| compound | symmetry | method | remark | result |
|---|---|---|---|---|
| a-(SiO2)0.489(Nb2O5)0.237(Ta2O5)0.201(PbO)0.072 | - | r2SCAN+rVV10 | a learned potential made the glass | glass-limit thermal conductivity at room temperature from Cahill's formula 0.74 W m⁻¹ K⁻¹; Cahill-Pohl lower limit to the thermal conductivity at high T 0.79 W m⁻¹ K⁻¹; longitudinal speed of sound 3.97 km/s; shear-wave velocity VS 2.36 km/s |
| GaN–a-Al0.8Ba0.2O0.85N0.37 interface | - | r2SCAN with hybrid band edges | a learned potential made the glass; this method failed a lab check: barrier for electrons | conduction band offset (Al0.8Ba0.2O0.85N0.37 relative to GaN) 1.68 eV |
| tetragonal Co2Y2Zr | #127 | r2SCAN with spin–orbit coupling | - | m_orb(Co) for M ∥ c 0.052 Bohr magnetons; Co orbital magnetic moment (spin quantization axis along a) 0.051 Bohr magnetons |
| Fm-3m CaTe(100) on Pa-3 RuTe2(100) | - | r2SCAN+rVV10 with HSE06 band edges | - | valence band step from RuTe2 to CaTe 0.141 eV; conduction band step from RuTe2 to CaTe 1.46 eV |